When C1 Eu2 F2 N2 (P$\bar{3}$m1) is calculated with HSE06, the theoretical electronic band gap is 2.2 eV.